First-principles data

Q: What does a learned potential, harmonic, on a structure that the potential relaxed and DFT didn't give for CsCdP (P6₃/mmc, No. 194)?
A: The ω_upper/ω_lower of the lowest phonon gap (MLIP, 1 if none) is 1.97, the ZPE (MLIP) is 23.5 meV atom⁻¹ and the harmonic lattice entropy at 298 K from ML force field phonons is 133.2 J/(mol K).

Q: What does DFT (PBEsol) give for LiSbTe₂ (R3̄m, No. 166)?
A: The softest optical mode frequency at q = 0 (negative if unstable) is 68.50 cm⁻¹, the directionally averaged linear coefficient of thermal expansion (CTE) at 300 K is 23.65 ppm/°C, the in-plane (⊥ c) coefficient of linear thermal expansion at 300 K is 23.44 ppm/°C, the linear expansion coefficient α∥c at 300 K is 24.07 ppm/°C, the heat-capacity-weighted average of the mode Grüneisen parameters at 300 K is 1.692 and the Cp at 300 K is 100.16 J/(mol K).

Task: estimate the PET-OMAD, quasi-harmonic to first order, at constant pressure (on a structure that the potential relaxed and DFT didn't) result for Na₂AgBi (Cmcm, No. 63).
Answer: molar heat capacity Cp at 300 K using a machine-learning force field 101.6 J/(mol K)

Q: What does DFT (PBEsol) give for InAl3As4 (R3m)?
A: The softest optical mode frequency at q = 0 (negative if unstable) is 41.11 cm⁻¹, the directionally averaged linear coefficient of thermal expansion (CTE) at 300 K is 4.413 ppm/°C, the heat-capacity-weighted average of the mode Grüneisen parameters at 300 K is 0.575, the Cp at 300 K is 181.04 J/(mol K) and the 298.15 K entropy is 242.56 J/(mol K).

Q: What does PET-MAD, harmonic (on a structure that the potential relaxed and DFT didn't) give for RbNaZn₂P₂ (Pmma, No. 51) (element: Na)?
A: The ω_upper/ω_lower of the lowest phonon gap (MLIP, 1 if none) is 1.39, the ZPE (MLIP) is 31.0 meV atom⁻¹, the harmonic lattice entropy at 298 K from ML force field phonons is 213.0 J/(mol K), the harmonic heat capacity at 298 K by a learned potential is 139.8 J/(mol K), the sodium phonon band centre from a machine-learned interatomic potential is 103 cm⁻¹ and the rms displacement of Na along one axis at 298 K from a machine-learned potential is 0.197 angstrom.

Q: What does PBEsol, harmonic give for Li3IrAl2 (P-3m1)?
A: The PBEsol first phonon gap edge ratio (upper/lower, 1 if gapless) is 1.05, the ZPE (PBEsol) is 51.0 meV atom⁻¹ and the vibrational entropy at 298 K (PBEsol) is 139.8 J/(mol K).

Task: estimate the PET-OMAD-S (machine-learned potential) result for half-Heusler ScPtSb.
Answer: softest optical mode frequency at q = 0 (negative if unstable) 152.2 cm⁻¹, directionally averaged linear coefficient of thermal expansion (CTE) at 300 K 8.548 ppm/°C, heat-capacity-weighted average of the mode Grüneisen parameters at 300 K 1.542, Cp at 300 K 71.79 J/(mol K) and 298.15 K entropy 105.54 J/(mol K)

Q: What does DFT (PBEsol) give for ordered Na₀.₂₅Li₀.₇₅H (Pm3̄m, No. 221) (remark: doubtful)?
A: The directionally averaged linear coefficient of thermal expansion (CTE) at 300 K is 37.19 ppm/°C, the heat-capacity-weighted average of the mode Grüneisen parameters at 300 K is 1.343, the Cp at 300 K is 32.72 J/(mol K) and the 298.15 K entropy is 26.26 J/(mol K).

Task: estimate the PBEsol, quasi-harmonic to first order, at constant pressure, with the electrons' part, if any result for NpCoB₄ (Pbam, No. 55).
Answer: isobaric heat capacity Cp at 300 K (PBEsol) 105.0 J/(mol K)

Task: estimate the a learned potential, quasi-harmonic to first order, at constant pressure, on a structure that the potential relaxed and DFT didn't result for Zr₅Sn₃Si (P6₃/mcm, No. 193).
Answer: molar heat capacity Cp at 300 K using a machine-learning force field 213.3 J/(mol K)

Q: What does DFT (PBEsol) give for pyrite-type PtP2 (Pa-3)?
A: The softest optical mode frequency at q = 0 (negative if unstable) is 126.3 cm⁻¹, the directionally averaged linear coefficient of thermal expansion (CTE) at 300 K is 4.945 ppm/°C, the heat-capacity-weighted average of the mode Grüneisen parameters at 300 K is 1.311, the Cp at 300 K is 62.31 J/(mol K) and the 298.15 K entropy is 63.18 J/(mol K).

Task: estimate the PBEsol, harmonic result for KCuZn₂S₃ (P4₂/mmc, No. 131) (element: K).
Answer: PBEsol first phonon gap edge ratio (upper/lower, 1 if gapless) 1, ZPE (PBEsol) 31.7 meV atom⁻¹, vibrational entropy at 298 K (PBEsol) 255.5 J/(mol K), normalized first moment of the K partial phonon DOS (PBEsol) 59 cm⁻¹ and mean force constant of K (PBEsol) 9 N/m